When Ca2YBiO6 (R3) is calculated with r2SCAN, the position of the strongest Raman peak is 642 cm-1, the percentage share of the strongest Raman line in the spectrum's area is 48, the scattering efficiency per unit path length and solid angle of the strongest Raman peak is 600 ×10⁻⁹ per cm per sr, the Raman efficiency (total) is 1300 ×10⁻⁹ per cm per sr and the mean optical dielectric constant is 4.14.